First-principles data

## monoclinic Au3Sn2Bi2 (space group C2/m)
r2SCAN+rVV10 results
incompressibility: 70 GPa

## monoclinic Ba3Mg2P4 (space group C2/m)
r2SCAN+rVV10 results
incompressibility: 49 GPa

## BaPtS6 (space group P-1)
r2SCAN+rVV10 results
incompressibility: 24 GPa

## monoclinic Sc2AuSn (space group P21/m)
DFT-r2SCAN results
incompressibility: 87 GPa